DFT results

[AFQMC on the volume (against r2SCAN)] GaSiO3 (space group P-31m, no. 162): correction by AFQMC to the volume = 0.0 %